Calculated properties

- Cu2PtRuO5 (P-1): r2SCAN cell volume (72 atoms) 807.1 Å³
- monoclinic Zn<sub>8</sub>PbHgSe<sub>6</sub>Te<sub>4</sub> (C2): SOGGA volume of the unit cell (40 atoms) 1047 Å³
- rhombohedral V<sub>3</sub>MnLi<sub>2</sub>O<sub>8</sub> (R3m): SevenNet-l3i5 (machine-learned potential) unit cell volume (hexagonal axes, 42 atoms) 456.8 Å³
- orthorhombic Ni<sub>3</sub>Y<sub>2</sub>Ge<sub>4</sub> (Cmce): r2SCAN unit cell volume (Z = 4) 577.1 Å³
- tetragonal SnS<sub>2</sub> (I-42d): r2SCAN volume of the conventional unit cell (12 atoms) 345.8 Å³
- tetragonal TiSi (P4/mmm): LDA unit cell volume (Z = 1) 27.39 Å³
- cubic CdSr<sub>2</sub>TeO<sub>6</sub> (Fm-3m): r2SCAN unit cell volume 557.7 Å³, number of atoms in the cell 40
- BaMgZn2In2 (P-3m1): r2SCAN cell volume V 152.1 Å³, number of formula units Z 1
- Y2ScGaN4 (Pmmm): PET-MAD-S 1.6 (machine-learned potential) unit cell volume 102.6 Å³, number of formula units Z 1
- tetragonal Hf<sub>2</sub>O (P4<sub>2</sub>/mnm): r2SCAN cell volume V 92.50 Å³, number of formula units Z 2
- CdPd2F6 (I41/amd): r2SCAN unit cell volume (36 atoms) 567.0 Å³
- orthorhombic SrHN (Cmcm): PBEsol volume of the unit cell 175.6 Å³, number of atoms in the cell 12, volume per atom 14.63 Å³
- rhombohedral SnSiGe<sub>2</sub> (R3m): LDA cell volume (hexagonal axes) 581.2 Å³, number of formula units Z 6, volume per atom 24.22 Å³
- trigonal MoWSe<sub>3</sub>Te (P3m1): optB86b-vdW volume of the unit cell (12 atoms) 259.9 Å³
- orthorhombic NiFe<sub>5</sub> (Cmmm): EAM (force field) unit-cell volume (12 atoms) 138.1 Å³
- cubic Li<sub>4</sub>Ge (P2<sub>1</sub>3): r2SCAN cell volume (Z = 4) 323.8 Å³, volume per atom 16.19 Å³
- rhombohedral InCdPS (R3m): HSE06 unit cell volume (hexagonal axes, Z = 3) 307.5 Å³
- cubic VCsBr<sub>6</sub> (F-43m): LDA+U unit cell volume (32 atoms) 1003 Å³
- rhombohedral Pu<sub>2</sub>SeCl<sub>2</sub> (R-3m): r2SCAN+rVV10 cell volume V (hexagonal axes) 394.8 Å³, number of formula units Z 3
- epsilon-SnCu<sub>3</sub> (Pmmn): r2SCAN unit cell volume (8 atoms) 112.2 Å³, volume per atom 14.02 Å³
- rock-salt ZrN (Fm-3m): PBEsol cell volume (Z = 4) 94.34 Å³
- YCu (R-3m): PBEsol volume of the conventional unit cell (hexagonal axes, Z = 3) 120.5 Å³
- cubic Ni<sub>3</sub>ZnO<sub>4</sub> (Pm-3m): HSE06 volume of the conventional unit cell 74.08 Å³, number of atoms in the cell 8
- tetragonal Pt<sub>2</sub>LaCa<sub>2</sub> (I4/mmm): r2SCAN volume of the conventional unit cell 256.1 Å³, number of atoms in the cell 10